* alpha-germanium telluride, ε_biax = -1.6% in the (0001) plane: PBE hole effective mass m_h* harmonically averaged over directions 0.226 m_0 [lab value: GeTe (R3m): hole mass 0.3 m_e (2e+20 carriers per cm³, density-of-states)]
* NaC8 [R3m]: r2SCAN+rVV10, for the best-conducting or the mean polarisation ħω_p of the lowest plasmon (most conductive polarisation or polarisation average) 2.36 eV
* ordered Hf0.75Zr0.25N [P4/mmm]: LDA formation enthalpy -2.16 eV/atom
* RbC6F [P-3m1]: r2SCAN+rVV10 net magnetic moment μ 0.00 Bohr magnetons per atom
* lithium strontium germanate [Pmn2_1]: r2SCAN formation enthalpy -2.42 eV/atom
* ThIrSi [P4/nmm], (001) surface: PBE surface formation energy 0.96 J/m2
* magnesium germanium nitride [P3m1], under biaxial strain of +1.5% in the (0001) plane, other dimensions fixed: PBEsol mean nearest-neighbor separation 1.890 Å, shortest Mg–neighbor distance in the first coordination shell 2.007 Å, distance from Mg to its farthest first-shell neighbor 2.169 Å
* wurtzite aluminum nitride: PBEsol formation enthalpy -1.50 eV/atom [lab value: formation enthalpy -76.5 kcal/mol, or -1.66 eV/atom (298 K)]